Within Stillinger-Weber (force field), SSe2TeZn4 [I-42m] is found to have a cell volume V of 376.4 Å³ and a number of atoms in the cell of 16.
Li5NS [P-6m2] was studied in r2SCAN+rVV10, where its cell volume V equals 86.94 Å³, its number of atoms in the cell equals 7 and its volume per atom equals 12.42 Å³.
Within r2SCAN, BaGa3Rh2 [Cmcm] is found to have a cell volume V (24 atoms) of 466.6 Å³.
K2MgSe3SiTe [Cm] was studied in PBEsol, where its cell volume V (16 atoms) equals 438.7 Å³ and its volume per atom equals 27.42 Å³.
Ag2InSr [Pnma] was studied in r2SCAN, where its cell volume V equals 404.8 Å³ and its number of atoms in the cell equals 16.
Ce4O12U3 [P-3m1] was studied in r2SCAN+U, where its cell volume V equals 281.8 Å³ and its number of formula units Z equals 1.
Ca2O6PbRu [P4/mmm] was studied in PBEsol, where its cell volume V equals 133.6 Å³ and its number of atoms in the cell equals 10.
Within PBEsol, thortveitite-type In2Ge2O7 [C2/m] is found to have a cell volume V of 286.2 Å³ and a number of formula units Z of 2.
Within r2SCAN+rVV10, BaBiPd [P63/mmc] is found to have a cell volume V (6 atoms) of 187.2 Å³.
Within SevenNet-l3i5 (machine-learned potential), HfPtSi [Pnma] is found to have a cell volume V of 195.5 Å³ and a number of atoms in the cell of 12.
AuPdZr4 [P4/mmm] was studied in PBEsol, where its cell volume V equals 119.8 Å³ and its number of atoms in the cell equals 6.
Within PBEsol, AcN [P63mc] is found to have a cell volume V (4 atoms) of 96.97 Å³ and a volume per atom of 24.24 Å³.
SbSc6Se3 [P21/m] was studied in r2SCAN, where its cell volume V (20 atoms) equals 447.4 Å³.
ThMnSi2 [Cmcm] was studied in r2SCAN, where its cell volume V equals 295.2 Å³ and its number of atoms in the cell equals 16.
Within PET-OMat-S (machine-learned potential), MoCu2Ru2Ni3 [Pmm2] is found to have a cell volume V of 100.4 Å³, a number of atoms in the cell of 8 and a volume per atom of 12.55 Å³.
CuHf3Pt2Zn3 [P-62m] was studied in r2SCAN, where its cell volume V (Z = 1) equals 149.5 Å³.
Within PBE, Ge2Mn3Ni3 [R-3m] is found to have a cell volume V (hexagonal axes, 24 atoms) of 284.3 Å³.
Within PET-MAD-S 1.6 (machine-learned potential), Br6Na3Y [Fm-3m] is found to have a cell volume V of 1379 Å³ and a number of formula units Z of 4.
Within PBEsol, TlCdRhCl6 [P312] is found to have a cell volume V of 247.5 Å³ and a number of formula units Z of 1.
Pd4AuIn [C2/m] was studied in r2SCAN, where its cell volume V equals 192.4 Å³ and its number of formula units Z equals 2.
CaGa2Pb2Zr [Amm2] was studied in PET-MAD-S 1.6 (machine-learned potential), where its cell volume V (12 atoms) equals 296.1 Å³.
Within PBEsol, KN3 [R-3m] is found to have a cell volume V (hexagonal axes, Z = 3) of 240.1 Å³.
B-type Lu2O3 was studied in HSE06, where its cell volume V (Z = 6) equals 389.1 Å³.
C2F4 [P21/c] was studied in r2SCAN+rVV10, where its cell volume V equals 139.1 Å³ and its number of formula units Z equals 2.